First-principles data

Ga2BPAs2 (Imm2), biaxial ε∥ = +1%, (001) plane; LDA; reciprocal of the direction-averaged inverse hole effective mass: 0.176 m_e; energy relative to the unstrained structure: 1.864 meV/atom; mean in-plane stress (negative in compression): 1.615 GPa
LiLaMg2Ge2 (P-3m1); HSE06; calculated VBM–CBM gap: 0.00 eV
CeSn3 (Pm-3m); PBE0; Ce spin magnetic moment ms: 1.01 Bohr magnetons
Co3CuNi4 (P2/m); HSE06; calculated VBM–CBM gap: 0.00 eV
Ca4CrN4 (P-1); r2SCAN; electric field gradient Vzz at Cr: -2.80 ×10²¹ V/m²; EFG asymmetry parameter η at the Cr site: 0.95; magnitude of e²qQ/h at the Cr site: 10.2 MHz; highest-frequency Cr NQR line: 5.80 MHz
SiSeS (Ima2); r2SCAN+rVV10; VB1–VB2 splitting: 0.78 eV
Ni3V2O8 (Cmce), at a temperature of 300 K; r2SCAN+U; third- to second-order force ratio F3/F2 in percent at classical thermal displacements: 15; four-phonon scattering as a percentage of all scattering of heat-carrying phonons: 3; wave-like tunneling share of κL in percent: 4
BeCdGe2P4 (I-4); AMSET without the carriers' screening of phonons (r2SCAN's bands fitted to HSE06's, with spin-orbit coupling); μn at 300 K from AMSET: 868 cm² V⁻¹ s⁻¹; AMSET power factor at 300 K and optimal electron doping: 22.8 μW/(cm K²); thermoelectric power from AMSET for 10¹⁹ electrons/cm³ at 300 K: -223 μV K⁻¹; maximum figure of merit zT under electron doping at 300 K using an assumed lattice thermal conductivity: 0.48; AMSET electron mobility along the second-best axis at 300 K: 944 cm² V⁻¹ s⁻¹; electron POP scattering rate at 300 K (undoped crystal): 5.9 per ps
CuSc3SiS7 (P6_3); the study of doping limits (r2SCAN, against HSE06's band edges); EF − EV at the p-type doping limit: 0.80 eV; n-type pinning energy below the CBM: 0.85 eV; minimum of the electron and hole doping limits: 0.80 eV
BeGaBO4 (I-4); r2SCAN; mass per unit volume: 4.16 g/cm^3; cohesive energy (E_coh): 5.96 eV atom⁻¹
cubic ZnAl2O4(110) with a cubic GaP(110) overlayer; r2SCAN+rVV10; separation work: 1.23 J/m²; smallest cross-interface atomic separation: 1.92 Å; interface dipole barrier: 0.302 eV
Zn1.8Mg0.2PN3 (Cmc21), random alloy; r2SCAN; average first-neighbour Zn–N interatomic distance: 2.04 Å; average first-neighbour Mg–N interatomic distance: 2.06 Å